Computed values

Within r²SCAN, lacroixite (NaAl(PO4)F) is found to have an electronic permittivity of 2.47, an ionic permittivity of 4.59, a refractive index of 1.57, a birefringence of 0.023, a reflectance below the gap of 0.049 and an electronic polarisability of 6.42 Å³ per formula unit.